Calculated properties

## GdLa2SbO7 (Imma)
r2SCAN meta-GGA results
magnitude of the Gd spin magnetic moment with spin-orbit coupling: 6.81 μB

## V2BaSb2 (Pm)
r2SCAN meta-GGA results
net magnetic moment μ: 0.0 μB/atom

## cubic CaF2(110) on a rhombohedral LaAlO3(10-14) substrate
r2SCAN+rVV10 results
work of interfacial separation: 1.04 J m⁻²
shortest interatomic distance across the interface: 2.27 angstrom
interfacial dipole shift: -1.62 eV

## TlSbTeO6 (P312)
MACE-MPA-0 (machine-learned potential) results
elastic stiffness coefficient c44: 11.27 GPa
ν_VRH: 0.303
longitudinal sound velocity v_l (polycrystalline): 3.831 km s⁻¹
polycrystalline shear wave velocity: 2.038 km s⁻¹
θ_D from the mean sound velocity: 262.1 K

## CsRbPuO3 (C2/c)
r2SCAN meta-GGA results
effective density of states in the valence band at room temperature: 1e+21 cm⁻³
energy separation to the next valence band of the same spin: 0.00 eV
separation of the valence-band edges of the two spin channels: 1.41 eV

## Ba4PdAu2 (C2/m)
r2SCAN meta-GGA results
R(450 nm): 24 %
R(550 nm): 53 %
R(633 nm): 55 %
R(650 nm): 56 %

## tetragonal calcium tungstate
r2SCAN0 results
rigidity modulus μ of the isotropic aggregate: 40.2 GPa
Young's modulus (isotropic average): 104 GPa
isotropic Poisson's ratio: 0.299
elastic stiffness coefficient c11: 158 GPa
elastic stiffness coefficient c12: 68.3 GPa
elastic stiffness coefficient c13: 48.1 GPa
experiment: shear modulus 37 GPa, Young's modulus 96 GPa, Poisson's ratio 0.31 (tetragonal, 293 K, Hill average of measured adiabatic single-crystal elastic constants), C11 143 GPa (single crystal, 293 K), C12 55.4 GPa (single crystal, 293 K), C13 50.4 GPa (single crystal, 293 K)

## X1-lanthanum oxyorthosilicate, B substitutional on Si (B_{Si}), substituted fraction x = 1/4
r2SCAN meta-GGA results
remark: doubtful: the cell isn't fully relaxed
energy of substitution: 4.0 eV